Task: estimate the r2SCAN result for CoNb2As in P2_1/m, no. 11.
Answer: energy above the convex hull 34 meV/atom, cohesive energy 5.56 eV per atom, DOS at E_F 0.44 per eV per atom, γ_bare 4.20 mJ/(mol K²) and mass density 8.59 g cm⁻³